DFT results

compound, space group, functional, "n (E ∥ a, λ = 589 nm)", refractive index nb at 589 nm, real part of the refractive index for E ∥ c at 589 nm
CsTbZnS3, Cmcm, r2SCAN+rVV10 shifted to the HSE06 gap, 2.29, 2.18, 2.30